Calculated properties

tetragonal W2Al3 in P4/m was studied in r²SCAN, where its unit-cell volume (10 atoms) equals 150.9 Å³.

Within r²SCAN, orthorhombic Ge5Si2C in Cmm2 is found to have a unit-cell volume of 301.5 Å³, a number of atoms in the cell of 16 and a volume per atom of 18.85 Å³.